bcc gold
functional: EAM (force field)
conventional cell volume: 34.51 Å³
number of atoms in the cell: 2

HfNi3 [P63/mmc]
functional: r²SCAN
unit-cell volume: 100.6 Å³
number of formula units Z: 2
volume per atom: 12.58 Å³

Cu2Nb2Se3S [P212121]
functional: r2SCAN+rVV10
unit cell volume: 575.0 Å³
number of atoms in the cell: 32

K2PuF6 [Immm]
functional: r²SCAN
cell volume (18 atoms): 302.8 Å³